We ran r2SCAN on CeV$_2$Al$_{20}$ (space group No. 227) and found that its reflectivity at 450 nm is 61 %, its reflectivity at 550 nm is 61 %, its reflectivity at 633 nm is 69 % and its reflectivity at 650 nm is 70 %.
When MgInGa$_2$ (space group No. 123) is calculated with r2SCAN, the reflectivity at 450 nm is 87 %, the reflectivity at 550 nm is 85 %, the reflectivity at 633 nm is 88 % and the reflectivity at 650 nm is 88 %.
We ran r2SCAN on MgCoIr (space group No. 74) and found that its reflectivity at 450 nm is 60 %, its reflectivity at 550 nm is 62 %, its reflectivity at 633 nm is 61 % and its reflectivity at 650 nm is 61 %.
When Hf2InN (space group R-3m) is calculated with r2SCAN, the reflectivity at 450 nm is 52 %, the reflectivity at 550 nm is 56 %, the reflectivity at 633 nm is 56 % and the reflectivity at 650 nm is 56 %.
We ran r2SCAN on RhPtZn (space group Cm) and found that its reflectivity at 450 nm is 61 %, its reflectivity at 550 nm is 67 %, its reflectivity at 633 nm is 69 % and its reflectivity at 650 nm is 70 %.
When PdAu$_2$Sn$_2$ (space group No. 15) is calculated with r2SCAN, the reflectivity at 450 nm is 66 %, the reflectivity at 550 nm is 71 %, the reflectivity at 633 nm is 70 % and the reflectivity at 650 nm is 70 %.
We ran r2SCAN on La$_2$Zn$_7$In (space group No. 115) and found that its reflectivity at 450 nm is 53 %, its reflectivity at 550 nm is 54 %, its reflectivity at 633 nm is 55 % and its reflectivity at 650 nm is 54 %.
When ScHfZrAl (space group No. 47) is calculated with r2SCAN, the reflectivity at 450 nm is 56 %, the reflectivity at 550 nm is 60 %, the reflectivity at 633 nm is 64 % and the reflectivity at 650 nm is 65 %.
We ran r2SCAN on Sc$_4$AgAuGa$_2$ (space group No. 166) and found that its reflectivity at 450 nm is 43 %, its reflectivity at 550 nm is 45 %, its reflectivity at 633 nm is 44 % and its reflectivity at 650 nm is 44 %.
When ScNiRuZn (space group F-43m) is calculated with r2SCAN, the reflectivity at 450 nm is 48 %, the reflectivity at 550 nm is 49 %, the reflectivity at 633 nm is 56 % and the reflectivity at 650 nm is 56 %.
We ran r2SCAN on BaPd$_2$Zn$_3$ (space group No. 63) and found that its reflectivity at 450 nm is 56 %, its reflectivity at 550 nm is 61 %, its reflectivity at 633 nm is 62 % and its reflectivity at 650 nm is 61 %.
We ran r2SCAN on Ca$_2$PdGa$_3$ (space group No. 69) and found that its reflectivity at 450 nm is 53 %, its reflectivity at 550 nm is 55 %, its reflectivity at 633 nm is 52 % and its reflectivity at 650 nm is 55 %.
We ran r2SCAN on La$_8$Ga$_2$Sb (space group No. 12) and found that its reflectivity at 450 nm is 60 %, its reflectivity at 550 nm is 63 %, its reflectivity at 633 nm is 64 % and its reflectivity at 650 nm is 64 %.
We ran r2SCAN on TbPdGa (space group No. 62) and found that its reflectivity at 450 nm is 42 %, its reflectivity at 550 nm is 51 %, its reflectivity at 633 nm is 60 % and its reflectivity at 650 nm is 61 %.
We ran r2SCAN on Ba$_3$Ag$_2$Zn$_9$ (space group No. 71) and found that its reflectivity at 450 nm is 54 %, its reflectivity at 550 nm is 55 %, its reflectivity at 633 nm is 56 % and its reflectivity at 650 nm is 57 %.
When Pt4Ag (space group R-3m) is calculated with r2SCAN, the reflectivity at 450 nm is 66 %, the reflectivity at 550 nm is 71 %, the reflectivity at 633 nm is 74 % and the reflectivity at 650 nm is 75 %.
We ran r2SCAN on Sr$_2$Mg$_5$Zn$_{12}$ (space group No. 166) and found that its reflectivity at 450 nm is 70 %, its reflectivity at 550 nm is 72 %, its reflectivity at 633 nm is 75 % and its reflectivity at 650 nm is 76 %.
We ran r²SCAN+rVV10 on Y$_8$GaTe$_4$Se$_3$ (space group No. 166) and found that its reflectivity at 450 nm is 25 %, its reflectivity at 550 nm is 28 %, its reflectivity at 633 nm is 35 % and its reflectivity at 650 nm is 37 %.
We ran r²SCAN+rVV10 on LaBi (space group No. 225) and found that its reflectivity at 450 nm is 39 %, its reflectivity at 550 nm is 39 %, its reflectivity at 633 nm is 37 % and its reflectivity at 650 nm is 37 %.
We ran r2SCAN on Ca$_2$RhGa (space group No. 11) and found that its reflectivity at 450 nm is 51 %, its reflectivity at 550 nm is 51 %, its reflectivity at 633 nm is 50 % and its reflectivity at 650 nm is 52 %.
When MnCo$_2$Al$_3$ (space group No. 123) is calculated with r2SCAN, the reflectivity at 450 nm is 43 %, the reflectivity at 550 nm is 46 %, the reflectivity at 633 nm is 49 % and the reflectivity at 650 nm is 49 %.
When CaCu$_4$Zn$_8$ (space group No. 139) is calculated with r2SCAN, the reflectivity at 450 nm is 66 %, the reflectivity at 550 nm is 73 %, the reflectivity at 633 nm is 77 % and the reflectivity at 650 nm is 78 %.
When BaSr$_2$Ga$_4$ (space group No. 71) is calculated with r2SCAN, the reflectivity at 450 nm is 42 %, the reflectivity at 550 nm is 40 %, the reflectivity at 633 nm is 46 % and the reflectivity at 650 nm is 46 %.
We ran r2SCAN on V$_2$WRu (space group No. 225) and found that its reflectivity at 450 nm is 63 %, its reflectivity at 550 nm is 62 %, its reflectivity at 633 nm is 61 % and its reflectivity at 650 nm is 61 %.
We ran r2SCAN on Rh$_4$Sb (space group No. 87) and found that its reflectivity at 450 nm is 64 %, its reflectivity at 550 nm is 71 %, its reflectivity at 633 nm is 74 % and its reflectivity at 650 nm is 73 %.
When TbPtAl (space group Pnma) is calculated with r2SCAN, the reflectivity at 450 nm is 50 %, the reflectivity at 550 nm is 49 %, the reflectivity at 633 nm is 57 % and the reflectivity at 650 nm is 57 %.
We ran r2SCAN on Mg$_5$IrAg (space group No. 123) and found that its reflectivity at 450 nm is 57 %, its reflectivity at 550 nm is 63 %, its reflectivity at 633 nm is 71 % and its reflectivity at 650 nm is 72 %.
When SrLaY2S4 (space group P2/m) is calculated with r2SCAN, the reflectivity at 450 nm is 9 %, the reflectivity at 550 nm is 41 %, the reflectivity at 633 nm is 58 % and the reflectivity at 650 nm is 62 %.
We ran r2SCAN on Mg$_2$Pd$_2$Al (space group No. 15) and found that its reflectivity at 450 nm is 60 %, its reflectivity at 550 nm is 68 %, its reflectivity at 633 nm is 70 % and its reflectivity at 650 nm is 70 %.
We ran r²SCAN+rVV10 on Sb$_2$Se (space group No. 35) and found that its reflectivity at 450 nm is 68 %, its reflectivity at 550 nm is 64 %, its reflectivity at 633 nm is 60 % and its reflectivity at 650 nm is 60 %.
When Sc$_3$AuC (space group No. 140) is calculated with r2SCAN, the reflectivity at 450 nm is 44 %, the reflectivity at 550 nm is 46 %, the reflectivity at 633 nm is 39 % and the reflectivity at 650 nm is 38 %.
When HfTiRu$_2$ (space group No. 123) is calculated with r2SCAN, the reflectivity at 450 nm is 55 %, the reflectivity at 550 nm is 56 %, the reflectivity at 633 nm is 56 % and the reflectivity at 650 nm is 56 %.